With DFT-PBEsol, we obtain for the (10-10) SrPt2CuSi2 surface [P-3m1, No. 164] (3.6 Å film) a work function of 4.3 eV. Calculations on α-MnMoO4-type CrVO4 [C2/m] with r²SCAN+U yield a net magnetic moment of 0.0 μB per atom. With r²SCAN+rVV10, we obtain for C30H22Cl6N6Pd [P-1, No. 2] a formation energy of 0.0 eV per atom. With DFT-r2SCAN, we obtain for Ba2Mg3ZnGe4 [P-4m2] a states at the Fermi level of 0.21 per eV per atom. Calculations on RbMnSn2Br8 [P-1, No. 2] with r²SCAN+U+rVV10 yield a net magnetic moment of 0.0 μB per atom. Calculations on Cu2C [Fm-3m, No. 225] with PBEsol+SOC (remark: without LO-TO splitting) yield a highest zone-center phonon frequency of 357 cm⁻¹. Calculations on Sc2InN [Cmcm, No. 63] with DFT-r2SCAN yield an elastic constant (C44) of 90.3 GPa, an elastic constant (C55) of 87.9 GPa and an elastic constant (C66) of 49.3 GPa. Calculations on KTl2InBr4 [P2/m, No. 10] with optB88-vdW yield a computed smallest direct gap of 1.964 eV. Calculations on MnCuZn6 [P4/mmm, No. 123] (+2% biaxial strain in the (001) plane) with DFT-PBEsol yield a volume of 13 Å³ per atom. Calculations on Cd3SSe2 [C2/m, No. 12] with DFT-r2SCAN yield a density of 6.596 g/cm³, a mean distance to the nearest neighbour of 2.733 Å, a lattice constant a of 20.64 Å, a lattice constant b of 3.969 Å, a lattice constant c of 6.871 Å and a β of the conventional cell of 109.4 °. With DFT-r2SCAN, we obtain for a vacant Sn site (Va_Sn) in a-Sn33.33O66.67 (at.%) (mean over sites, Fermi level at the valence band's top, against grey Sn) (remark: the same calculation in HSE06 failed its lab check; a learned potential made the glass) a formation energy (charge -2) of 9.67 eV, a formation energy (charge -3) of 11.43 eV and a formation energy (charge -4) of 12.71 eV. Calculations on GaAlSn [F-43m, No. 216] with DFT-r2SCAN yield a computed band gap with spin-orbit coupling of 0.00 eV. Calculations on a H atom occupying an O site (H_O) in a-Zr18.18Al18.18O63.64 (at.%) with DFT-HSE06 (remark: this method failed its lab check; a learned potential made the glass; the carrier often lies away from the defect) yield a standard deviation over sites of the transition level above valence band (+1/0) of 0.09 eV, a standard deviation over sites of the transition level above valence band (0/-1) of 0.32 eV and a standard deviation over sites of the transition level above valence band (+1/-1) of 0.20 eV. With DFT-r2SCAN, we obtain for Pr5Pb2Bi2 [Cmce, No. 64] (remark: 4f moments left out; the magnetic order is undecided) a largest atomic moment of 0.13 μB, a magnetisation of 0.03 T, a size of the spin polarisation at Fermi level of 32 % and a lead of parallel spins over the best other order of 2 meV per magnetic atom. With r²SCAN+U shifted to the HSE06 gap, we obtain for LiTl3V2Cl9 [C2/m, No. 12] a computed onset above band gap of 0.05 eV, an onset of direct absorption at 10 per μm of 0.69 eV, a direct absorption at 589 nm of 0.00 per μm and an efficiency of an ideal solar cell 0.5 μm thick by direct absorption of 6.3 %. Calculations on Tm(SO4)(OH) [P21/c] (at 300 K) with DFT-r2SCAN yield a frequency below which heat is carried (50%) of 47 cm-1 and a frequency below which heat is carried (90%) of 161 cm-1.